DFT results

1. Zn2CuMgSr [Imm2]: r2SCAN colour CIELAB (L*) 89, colour CIELAB (a*) 2, colour CIELAB (b*) 10, colour CIELAB (C*) 11
2. Al9PdCa [P63/mmc]: r2SCAN colour CIELAB (L*) 86, colour CIELAB (a*) 1, colour CIELAB (b*) -3, colour CIELAB (C*) 3
3. AlZnMgSc [F-43m]: r2SCAN colour CIELAB (L*) 76, colour CIELAB (a*) -1, colour CIELAB (b*) -6, colour CIELAB (C*) 6
4. Ni6ScAs4 [P-6m2]: r2SCAN colour CIELAB (L*) 73, colour CIELAB (a*) 1, colour CIELAB (b*) 0.00, colour CIELAB (C*) 1